GeTeY2 in R-3m, no. 166 by r²SCAN+rVV10 -> partial DOS of Y 4d states at EF per eV and Y atom 0.12, partial DOS of Ge 4s states at EF per eV and Ge atom 0.00, partial DOS of Ge 4p states at EF per eV and Ge atom 0.11, partial DOS of Te 5s states at EF per eV and Te atom 0.00, partial DOS of Te 5p states at EF per eV and Te atom 0.051
CeFS in P4/nmm, no. 129 by vdW-DF2 -> electronic density of states near the Fermi level (within about 0.2 eV) 1.796 states/eV per atom, spin polarization P close to the Fermi level 99.96 %, largest atomic spin magnetic moment 0.980 μB